Computed values

Task: estimate the r²SCAN result for hexagonal Fr2YbF6 (francium ytterbium fluoride) [P-62m].
Answer: magnetic moment 0.00 μB per formula unit

Q: What does r2SCAN+rVV10 give for triclinic C7H8MnN4O3 [P-1]?
A: The magnetic moment is 0.00 μB per formula unit.

Q: What does r2SCAN+rVV10 give for cubic LiAgS (lithium silver sulfide) [F-43m]?
A: The magnetic moment is 0.00 μB per formula unit.

Task: estimate the GGA-PBEsol result for CuGeF6 [P-1] (remark: other calculations of this phase find no net moment).
Answer: magnetic moment 1.00 μB per formula unit

Task: estimate the r2SCAN+rVV10 result for orthorhombic Y7Te2 (yttrium telluride) [Pnma].
Answer: magnetic moment 0.44 μB per formula unit

Q: What does r²SCAN give for cubic Mn3Si (manganese silicide) [Pm-3n] (remark: other calculations of this phase find no net moment)?
A: The magnetic moment is 5.00 μB per formula unit.

Q: What does GGA-PBE give for BaFe2P3 [P-1] (remark: another spin order may be lower)?
A: The magnetic moment is 1.79 μB per formula unit.

Q: What does GGA-PBE give for CrPdP [Pnma]?
A: The magnetic moment is 3.0 μB per formula unit.

Task: estimate the GGA-PBEsol result for CoAg [P-3m1] (remark: another spin order may be lower).
Answer: magnetic moment 1.72 μB per formula unit

Task: estimate the r²SCAN result for monoclinic PrGaTe2 (praseodymium gallium telluride) [P2_1/m] (remark: 4f moments left out).
Answer: magnetic moment 0.00 μB per formula unit

Task: estimate the r2SCAN+rVV10 result for stannite-type Cu2ZnGeTe4.
Answer: magnetic moment 0.00 μB per formula unit

Q: What does revPBE+D3 give for monoclinic K2EuSiSe5 [P2_1/c] (remark: in its own antiferromagnetic order)?
A: The magnetic moment is 0.00 μB per formula unit.

Q: What does r²SCAN give for triclinic Al8Ta6O27F [P1]?
A: The magnetic moment is 1.00 μB per formula unit.

Task: estimate the r2SCAN+rVV10 result for cubic Y4C3 (yttrium carbide) [I-43d].
Answer: magnetic moment 0.00 μB per formula unit

Q: What does r²SCAN give for tetragonal CoFeN2 (cobalt iron nitride) [I-42d]?
A: The magnetic moment is 0.00 μB per formula unit.

Task: estimate the r²SCAN result for monoclinic Ca4AlCo3O10 (calcium aluminum cobalt oxide) [Cm] (remark: another spin order may be lower).
Answer: magnetic moment 9.12 μB per formula unit

Task: estimate the HSE06+D3 result for monoclinic K2BiO2Cl [P2/c].
Answer: magnetic moment 0.00 μB per formula unit

Q: What does r²SCAN give for trigonal intermetallic CoNiRu [P3m1] (remark: another spin order may be lower)?
A: The magnetic moment is 2.77 μB per formula unit.

Task: estimate the DFT-LDA result for hexagonal PrRu3C2 (praseodymium ruthenium carbide) [P6/mmm] (remark: another spin order may be lower).
Answer: magnetic moment 1.69 μB per formula unit

Q: What does r²SCAN give for tetragonal KMnTe2 (potassium manganese telluride) [I-4m2]?
A: The magnetic moment is 4.0 μB per formula unit.

Task: estimate the DFT-LDA result for tetragonal intermetallic MoCo4Al3 [P4/mmm] (remark: another spin order may be lower).
Answer: magnetic moment 2.68 μB per formula unit

Task: estimate the GGA-PBEsol result for orthorhombic Sr3Fe2O5 (strontium iron oxide) [Cmmm] (remark: other calculations of this phase find no net moment).
Answer: magnetic moment 5.67 μB per formula unit

Q: What does HSE give for tetragonal Sr8Pd23MoO32 (strontium palladium molybdenum oxide) [I-4m2] (remark: the magnetic order is undecided)?
A: The magnetic moment is 2.50 μB per formula unit.

Task: estimate the r²SCAN result for Ba3SrGa3Al3O12Te [R3c].
Answer: magnetic moment 0.00 μB per formula unit

Q: What does HISS give for triclinic MnGeF6 [P-1]?
A: The magnetic moment is 0.00 μB per formula unit.

Task: estimate the r²SCAN result for tetragonal chalcocite (Cu2S).
Answer: magnetic moment 0.00 μB per formula unit

Task: estimate the r²SCAN result for monoclinic BaZnSbTe4 [P2_1/m].
Answer: magnetic moment 0.00 μB per formula unit

Task: estimate the r²SCAN result for trigonal TiTa2CN2 [P3m1] (remark: another spin order may be lower).
Answer: magnetic moment 0.67 μB per formula unit

Q: What does WC give for rhombohedral intermetallic Sc2Mn3Ir [R-3m] (remark: doubtful; another spin order may be lower)?
A: The magnetic moment is 0.73 μB per formula unit.

Task: estimate the r2SCAN+rVV10 result for trigonal YMgAgAs2 (yttrium magnesium silver arsenide) [P3m1].
Answer: magnetic moment 0.00 μB per formula unit

Q: What does r2SCAN+U+rVV10 give for triclinic RbMnSn2I8 (rubidium manganese tin iodide) [P-1]?
A: The magnetic moment is 0.00 μB per formula unit.

Task: estimate the r2SCAN+U result for cubic RbKMnF6 (rubidium potassium manganese fluoride) [F-43m].
Answer: magnetic moment 3.00 μB per formula unit